Compound, Space group, Functional, Result
RbFeF₆, "R3̄m, #166", DFT-HSE06, "cell volume (hexagonal axes, Z = 3) 391.2 Å³"
ordered AlP₀.₂₅As₀.₇₅, "Cm, #8", DFT-PBE, cell volume 365.4 Å³; number of atoms in the cell 16
Zn₄Al, "R3̄m, #166", MACE-MPA-0 (machine-learned potential), "cell volume (hexagonal axes, Z = 3) 232.3 Å³"
CaAcPt4, F-43m, DFT-r2SCAN, cell volume (Z = 4) 478.1 Å³
wurtzite MgSe, -, DFT-PBEsol, cell volume (4 atoms) 104.6 Å³; volume per atom 26.14 Å³
AgUCl₆, "C2/m, #12", r²SCAN+rVV10, cell volume 431.2 Å³; number of formula units Z 2
ordered Hf₀.₇₅Ti₀.₂₅Si₂, "C222, #21", PET-OMat-S (machine-learned potential), cell volume (24 atoms) 378.5 Å³
LuUSe₄, "Imm2, #44", DFT-r2SCAN, cell volume (12 atoms) 292.0 Å³; volume per atom 24.33 Å³
Ge₃S₂Te, "P3̄m1, #164", PET-MAD-S 1.6 (machine-learned potential), cell volume (6 atoms) 132.7 Å³
NaPdH₃, "Pm3̄m, #221", DFT-r2SCAN, cell volume (5 atoms) 45.80 Å³; volume per atom 9.160 Å³
GePbCSn, P3m1, DFT-PBEsol, cell volume 174.4 Å³; number of atoms in the cell 8
HfSeTe, P3m1, optB88-vdW, cell volume (3 atoms) 85.84 Å³